Simulation summary

Calculations on Ca8Sb4H2O in I4/mmm with r2SCAN meta-GGA (remark: has imaginary modes; without LO-TO splitting) yield a highest zone-center phonon frequency of 1043 cm-1.
Calculations on MgO2 in Pa-3 (-1.5% biaxial strain in the (001) plane) with r2SCAN meta-GGA yield a lowest optical phonon at the zone centre (negative if imaginary) of 222.8 cm⁻¹, a mean electronic relative permittivity of 2.853 and a long-wavelength refractive index (mean over directions) of 1.689.
Calculations on the La-Pt-In compound LaPtIn4 in Cmcm with r2SCAN meta-GGA yield an elastic constant (C44) of 27.0 GPa, an elastic constant (C55) of 51.7 GPa and an elastic constant (C66) of 32.1 GPa.
Calculations on the Sr-Ni compound SrNi in Cmcm with r2SCAN meta-GGA yield an electrons per atom (filled shells, Ni 3d) of 9.1 and a band centre from the Fermi level (filled shells, Ni 3d) of -1.56 eV.